First-principles data

Zr2PdZn6 (P-3m1); DFT-r2SCAN; first-neighbor distance r(Pd–Zn) 2.49 Å; first-neighbor distance r(Zr–Zn) 2.93 Å
AlRb6P3 (P2_1/m); r2SCAN+rVV10; first-neighbor distance r(Al–P) 2.32 Å; shortest Rb–Rb bond length 3.33 Å; first-neighbor distance r(Rb–P) 3.39 Å